DFT results

HSE06+D3 gives tellurium disulfide (space group R-3m) a magnetic moment of 0.00 μB/formula unit.
r2SCAN gives Sc4Bi2N (space group I4/mmm) a net moment of 1.78 μB/formula unit.
PBE0 gives Cs2LaF5 (space group Pnma) a magnetic moment per formula unit of 0.00 μB.
r2SCAN gives Co6AlGe (space group P4/mmm) a magnetic moment per formula unit of 9.18 μB.
r2SCAN predicts that Nb3Tc4Al2 (space group I4/mmm) has a magnetic moment of 0.00 μB per formula unit.
r2SCAN predicts that tritin tetraoxide (space group P2_1/c) has a total spin moment per formula unit of 0.00 μB.
PBEsol gives MgRh2Ga (space group Fm-3m) a magnetic moment of 0.00 μB per formula unit.
r2SCAN predicts that TlPb2Se2Cl (space group I4/mmm) has a net moment per formula unit of 0.00 μB.
r2SCAN gives K7NaSc8Cl16F16 (space group Fmm2) a net magnetic moment of 0.00 μB per formula unit.
PBEsol+SOC gives WCoNi6 (space group P4/mmm) (remark: another spin order may be lower) a magnetic moment per formula unit of 2.72 μB.
PBE+U predicts that Lu4Mn3O10 (space group I4/mmm) (remark: another spin order may be lower) has a magnetic moment per formula unit of 12.95 μB.
r2SCAN predicts that CsAuAs2 (space group R-3) has a magnetic moment of 0.00 μB per formula unit.